DFT results

[MS2] RbHgSb (P6₃/mmc): ρ_calc = 6.13 g/cm3, D(EF) = 0.04 per eV per atom
[r2SCAN meta-GGA] Fe₄Co (C2/m): ρ_calc = 8.14 g/cm3